Simulation summary

At the DFT-r2SCAN level, Y3Rh2Sb3 (Cmcm, orthorhombic) shows a magnetic moment of 0.00 μB per formula unit.
At the DFT-r2SCAN level, ThW2Si2C (P4/mmm, tetragonal) shows a magnetic moment of 0.00 μB per formula unit.
At the DFT-r2SCAN level, NaU3O8 (P-62m) shows a magnetic moment of 0.00 μB per formula unit.
At the r2SCAN+rVV10 level, stannite Cu2HgSiTe4 (I-42m, tetragonal) shows a magnetic moment of 0.00 μB per formula unit.
At the DFT-r2SCAN level, Ba2NdTaO6 (C2/m, monoclinic) (remark: 4f moments left out) shows a magnetic moment of 0.00 μB per formula unit.
At the DFT-r2SCAN level, Li2GeTeO6 (C2) shows a magnetic moment of 0.00 μB per formula unit.
According to r2SCAN+rVV10, Sc2SnF8 (Cmc2_1, orthorhombic) has a magnetic moment of 0.00 μB per formula unit.
At the r2SCAN+rVV10 level, PtIn2Se5 (P-3m1, trigonal) shows a magnetic moment of 0.00 μB per formula unit.
At the DFT (LDA) level, FeB (Cmcm) shows a magnetic moment of 1.08 μB per formula unit.
According to DFT-r2SCAN, ZnAl2SiAs4 (I-42m, tetragonal) has a magnetic moment of 0.00 μB per formula unit.
According to DFT (LDA), Sc3InO (Pm-3m) has a magnetic moment of 0.00 μB per formula unit.
According to r2SCAN+SOC, TiAlGe (P-62m) (remark: another spin order may be lower) has a magnetic moment of 0.54 μB per formula unit.
At the r2SCAN+rVV10 level, HfSnS3 (Pnma, orthorhombic) shows a magnetic moment of 0.00 μB per formula unit.
According to DFT-PBE, Sn3IrPO4 (R3, rhombohedral) has a magnetic moment of 0.00 μB per formula unit.
According to DFT-PBEsol, Ni2Fe2Co3 (Cm, monoclinic) (remark: another spin order may be lower) has a magnetic moment of 10.70 μB per formula unit.
According to DFT-r2SCAN, Sc6Ti20WC26 (R-3m, rhombohedral) has a magnetic moment of 0.00 μB per formula unit.
According to rev-vdW-DF2, TaS2 (P6_3mc, hexagonal) has a magnetic moment of 0.00 μB per formula unit.
According to DFT-r2SCAN, V3Co4Si (Pmmm, orthorhombic) (remark: another spin order may be lower) has a magnetic moment of 6.96 μB per formula unit.
According to r2SCAN+D4, Cu3TaTe2Se2 (Cmm2, orthorhombic) has a magnetic moment of 0.00 μB per formula unit.
According to DFT-r2SCAN, Rb4Au7Sn2 (R-3m) has a magnetic moment of 0.00 μB per formula unit.
According to DFT-r2SCAN, LaCo3PtBe4 (I4mm) has a magnetic moment of 0.00 μB per formula unit.
According to DFT-r2SCAN, Ca2BiTaO6 (P21) has a magnetic moment of 0.00 μB per formula unit.
According to DFT-PBEsol, HfFe4Zr (F-43m, cubic) has a magnetic moment of 5.90 μB per formula unit.
At the r2SCAN+rVV10 level, InAsS (Pnma, orthorhombic) shows a magnetic moment of 0.00 μB per formula unit.